| crystal | symmetry | system | method | result |
|---|---|---|---|---|
| SrBi2O4 | I41 | - | r²SCAN | formation energy per atom -1.74 eV/atom |
| CoHf3NbRu3 | Amm2 | cell parameters taken from Ti3NbRu3Co | r²SCAN | D(E) averaged from about 0.2 eV below to about 0.2 eV above EF 0.690 states/eV per atom |
| ScGe2(021)/InGaZnO4(11-20) | - | - | r2SCAN+rVV10 | minimum atom–atom distance between film and substrate 1.95 angstrom; interface dipole potential 0.475 eV |
| NaORb | P4/nmm | - | r²SCAN | formation energy per atom -1.21 eV/atom |
| Cs2I6Po | Fm-3m | - | r2SCAN+rVV10 | second-order elastic constant C11 20.3 GPa; second-order elastic constant C12 10.3 GPa; second-order elastic constant C44 9.3 GPa |
| Ga2I4KTl | P2/m | - | r2SCAN+rVV10 | electron DOS effective mass 0.39 m_0; effective conduction band density of states (300 K) 6.2e+18 cm⁻³; spacing of the two lowest CBs 0.16 eV; effective mass of holes 0.35 m_0; m*_DOS,h 0.49 m_0; valence band effective density of states Nv at 300 K 8.7e+18 cm⁻³ |
| AuNSr4 | I41/a | - | r²SCAN | average imaginary part of the interband relative permittivity (800–2500 nm) 19 |
| Fe4STe3 | P4mm | - | rev-vdW-DF2 | D(E) averaged from about 0.2 eV below to about 0.2 eV above EF 0.719 states/eV per atom; spin polarization P close to the Fermi level -5.97 %; largest local spin magnetic moment μ_spin 1.880 μB; E_MCA (positive: easy axis, negative: easy plane) 0.167 meV per atom; MAE per unit volume (positive for easy-axis anisotropy) 1.333 MJ/m³; local orbital moment on the most magnetic species 0.044 μB |